formula; symmetry; method; remark; result
KBS4O14; Cc; r2SCAN; -; "C11 16.8 GPa; C12 9.6 GPa; C13 6.7 GPa; C22 27.4 GPa; C23 7.2 GPa; C33 23.6 GPa"
LuNaCl4; Pbcn; r2SCAN+rVV10; -; "C11 28.1 GPa; C12 14.5 GPa; C13 16.8 GPa; C22 37.5 GPa; C23 17.7 GPa; C33 46.4 GPa"
Co5V4As5; I-4; r2SCAN; -; C16 -9.7 GPa
B2AsP; P-4m2; r2SCAN; -; "C11 375 GPa; C12 20.6 GPa; C13 70.4 GPa; C33 323 GPa; C44 175 GPa; C66 126 GPa"
GaSiF5; Immm; r2SCAN; elastically unstable; "C44 2.1 GPa; C55 -2.3 GPa; C66 12.6 GPa"
YCaSe2; P4/mmm; r2SCAN; -; "C11 121 GPa; C12 65.0 GPa; C13 19.7 GPa; C33 164 GPa; C44 31.3 GPa; C66 72.9 GPa"
C7H15NO4; P21; r2SCAN+rVV10; -; C46 -0.5 GPa
AlPdSc; Pnma; r2SCAN; -; "C11 144 GPa; C12 82.5 GPa; C13 92.9 GPa; C22 190 GPa; C23 98.8 GPa; C33 176 GPa"
PtIr2Nb; P4/mmm; r2SCAN; -; "C11 501 GPa; C12 217 GPa; C13 228 GPa; C33 504 GPa; C44 205 GPa; C66 208 GPa"
Zn5RhY6; Cmmm; r2SCAN; -; "C11 129 GPa; C12 34.8 GPa; C13 52.5 GPa; C22 130 GPa; C23 51.6 GPa; C33 110 GPa"
RhLuO3 perovskite; -; r2SCAN; -; "C11 404 GPa; C12 165 GPa; C13 205 GPa; C22 288 GPa; C23 124 GPa; C33 287 GPa"
RbBe4(BO3)3; Pnma; r2SCAN; -; "C44 47.2 GPa; C55 66.3 GPa; C66 92.9 GPa"